First-principles data

Crystal & Space group & Case & Functional & Remark & Result \\
\hline
ScSrSi4N7 & P6_3mc & - & GW (G₀W₀@r2SCAN) & - & calculated band gap 4.98 eV \\
B2PN & I-42d & - & GFN1-xTB (tight binding) & - & lowest optical phonon at the zone centre (negative if imaginary) 377.9 cm⁻¹ \\
Co2CaSiSb & I4mm & -1.2% biaxial strain parallel to (001) & HSE06 & - & calculated band gap 0.00 eV \\
cubic MgTe2(110)/cubic CsPbCl3(110) heterostructure & - & - & r2SCAN+rVV10 with HSE06 band edges & - & valence offset (film less substrate) -0.0105 eV; conduction offset (film less substrate) 0.180 eV \\
AlNi3Ca3 & Cmcm & - & r2SCAN & - & width of hyperbolic range 0.00 eV; mean interband ε2 from 800 to 2500 nm 31 \\
Ni5Mn & Cmmm & - & r2SCAN & - & calculated band gap 0.00 eV \\
HfTaFe4 & P-3m1 & neutral Fe vacancy (site 2 of 3), 36-atom cell & PBEsol+DMFT & - & largest lasting moment of a d shell in the paramagnet 1.084 μB; largest instantaneous moment of a d shell 2.086 μB \\
Pd6TiMg5 & Cmmm & - & r2SCAN & - & elastic constant (C11) 186 GPa; elastic constant (C12) 46.6 GPa; elastic constant (C13) 104 GPa; elastic constant (C22) 176 GPa; elastic constant (C23) 105 GPa; elastic constant (C33) 121 GPa \\
Zr4CN & Imma & (011) facet, terminated by 4 Zr over C2N and, on the other side, terminated by N over 4 Zr & r2SCAN & - & mean surface energy 1.88 J/m²; mean tensile surface stress averaged over directions 0.4 N/m \\
CaSc2O4 & Pnma & holes & HSE06 + SOC & - & Seebeck coefficient at 300 K (doping 1e+18 per cm³) 621 μV/K; Seebeck coefficient at 300 K (doping 1e+19 per cm³) 423 μV/K; Seebeck coefficient at 300 K (doping 1e+20 per cm³) 234 μV/K; Seebeck coefficient at 300 K (doping 1e+21 per cm³) 92 μV/K \\
K3AsS4 & I-43m & - & r2SCAN+D3(BJ)-ATM & - & static dielectric constant 7.5 \\
Li4Sr3P4 & Immm & (110) surface & r2SCAN+rVV10 & - & surface energy 0.89 J/m² \\
Ti5Ge0.75Si2.25 & P6_3/mcm & randomly mixed alloy & r2SCAN & - & mixing energy -0.2 meV/atom; interaction parameter -0.002 eV per shared site; density 4.78 g/cm³; volume above Vegard's law 0.0 % \\
CdFe2I2Br6 & P-3 & - & r2SCAN+U+rVV10 & - & largest spin moment within a sphere 3.83 μB \\
Co2La2O3Se2 & I4/mmm & (105) facet & r2SCAN & - & surface energy 0.72 J/m² \\
MoTiZn2N4 & P6_3mc & - & r2SCAN & - & formation energy -0.70 eV per atom \\
Li2SO4·H2O & P2_1 & - & r2SCAN & - & switching barrier upper bound 102 meV/atom; polar well depth upper bound 102 meV/atom; ideal switching field upper bound 181 MV/cm; non-polar reference's energy above the crystal 102 meV/atom \\
SnAu4Ba2Sb3 & P-4m2 & - & r2SCAN+rVV10 & - & nearest neighbours (Au–Sb) 2.71 Å; nearest neighbours (Au–Sn) 2.82 Å; nearest neighbours (Ba–Au) 3.59 Å \\
Ru & - & -1.5% [11-20] uniaxial strain & GFN1-xTB (tight binding) & without LO-TO splitting & highest zone-center phonon 197 cm⁻¹ \\
ordered Ta0.25Nb0.75Mo & Pmmm & - & PET-OMat-S (machine-learned potential) & - & bulk modulus 214 GPa \\
Ni3Ta2S8 & Pbam & Mn_{Ni}, Wyckoff position 4g (0.15, 0.27, 0) & HSE06 & - & transition level above valence band (+1/0) 0.46 eV; transition level below conduction band (+1/0) 0.63 eV \\
C6H4Cl5NSTe2 & P-1 & - & r2SCAN+rVV10 & - & field gradient Vzz (N) -4.36 ×10²¹ V/m²; field gradient's asymmetry (N) 0.14; quadrupole coupling size (N) 2.15 MHz; highest NQR line (N) 1.69 MHz; field gradient Vzz (S) 9.73 ×10²¹ V/m²; field gradient's asymmetry (S) 0.33 \\
GaSiTe4 & I-4 & - & r2SCAN+rVV10 & - & states at the Fermi level per eV per atom of its element (Ga 4s) 0.017; states at the Fermi level per eV per atom of its element (Ga 4p) 0.10; states at the Fermi level per eV per atom of its element (Si 3p) 0.078; states at the Fermi level per eV per atom of its element (Te 5s) 0.014; states at the Fermi level per eV per atom of its element (Te 5p) 1.34 \\
K2ThSeS2 & C2/m & F on S's site & r2SCAN+rVV10 with HSE06 band edges & further charges may be stable & zero phonon line (hole capture at charge 0) 3.16 eV \\
Nb2LuYO8 & P2 & V_{Nb}^{×} (site 2 of 2), 24-atom simulation cell, with respect to the elemental phases & PBEsol & - & formation energy 17.11 eV \\
CaRh6As4 & P-6m2 & - & r2SCAN & - & mean Bader basin volume (Ca) 12.4 Å³; mean Bader basin volume (Rh) 16.1 Å³; mean Bader basin volume (As) 15.5 Å³ \\
La3CBi & Pm-3m & - & r2SCAN+rVV10 & - & mean Bader basin volume (La) 25.1 Å³; mean Bader basin volume (C) 17.6 Å³; mean Bader basin volume (Bi) 47.8 Å³ \\
ScTeSe4 & C2/m & - & r2SCAN+rVV10 & - & mean Bader basin volume (Sc) 10.6 Å³; mean Bader basin volume (Te) 21.1 Å³; mean Bader basin volume (Se) 30.8 Å³ \\
P-3m1 Zr5Te6(10-10) on Im-3m Ta(110) & - & - & r2SCAN+rVV10 & - & work of separation 2.76 J/m²; shortest distance across 2.69 Å; contact potential -0.75 eV \\
AlGaSrSiO6 & P2_1/c & - & r2SCAN & - & shear modulus 73 GPa; Young's modulus 187 GPa \\
Fe10Si & C2/m & (100) surface, 9.9 Å film & r2SCAN & - & work function 3.92 eV \\
H2CoO2 & - & nanosheet, parallel spin configuration & rev-vdW-DF2+SOC & - & magnetic moment 0.60 μB per atom \\